Mg3Ni20B6 in Fm-3m by DFT (r2SCAN) -> bulk modulus 215 GPa
trigonal RhAgRb2H6 in P-3m1, no. 164, biaxially strained by -4.5% in the (0001) plane, cell otherwise fixed by r2SCAN+D3(BJ)-ATM -> lowest optical phonon at the zone centre (negative if imaginary) 40.17 cm⁻¹, mean electronic relative permittivity 3.659, long-wavelength refractive index (mean over directions) 1.913, birefringence (extraordinary less ordinary index) 0.392
ThS in Fm-3m by DFT (r2SCAN) -> bulk modulus 124 GPa; vs measured: bulk modulus = 145 GPa (NaCl type, isothermal, average of Murnaghan and Birch fits, high-pressure synchrotron XRD)
Hf4Co2AsP in Pm by DFT (r2SCAN) -> states at the Fermi level per eV per atom of its element (Hf 5d) 0.60, states at the Fermi level per eV per atom of its element (Co 3d) 0.70, states at the Fermi level per eV per atom of its element (As 4s) 0.010, states at the Fermi level per eV per atom of its element (As 4p) 0.16, states at the Fermi level per eV per atom of its element (P 3p) 0.14
tetragonal W3Nb in P4/mmm, no. 123 by DFT-PBEsol -> volume 16.1 Å³ per atom
VMn2GaO6 in R3, +0.8% biaxial strain in the (0001) plane by DFT (r2SCAN) -> lattice constant a 5.102 Å, lattice constant c 13.56 Å, density 5.319 g/cm³, mean distance to the nearest neighbour 1.937 Å, shortest distance from O to its first shell of neighbours 1.903 Å, longest distance from O to its first shell of neighbours 2.141 Å
tetragonal Au2Ni in I4/mmm, no. 139 by PBEsol+DMFT -> largest lasting moment of a d shell in the paramagnet 0.400 μB, largest instantaneous moment of a d shell 1.008 μB
rhombohedral Zn3Be2S5 in R3m, no. 160, under uniaxial strain of +1.2% in the [0001] direction by DFT (r2SCAN) -> volume 17.6 Å³ per atom
tetragonal In2Ag2La in I4/mmm, no. 139 by DFT (r2SCAN) -> bulk modulus 71 GPa
zircon-type HfSiO4, Vac_{Hf} center by hybrid DFT (HSE06) (remark: the host may rearrange around v_Hf(+1)) -> net spin moment (charge +1) 1 μB
rhombohedral Y5Ca3S8 in R-3m, no. 166 by DFT (r2SCAN) -> field gradient Vzz (Ca) 0.09 ×10²¹ V/m², field gradient's asymmetry (Ca) 0.82, quadrupole coupling size (Ca) 0.089 MHz, highest NQR line (Ca) 0.018 MHz
monoclinic AsO2 in C2/c, no. 15 by DFT (r2SCAN) -> hole mass (at 22° from [10−1]) 1.4 m_e, hole mass (along b) 2.4 m_e, hole mass (at 21° from [101]) 3.4 m_e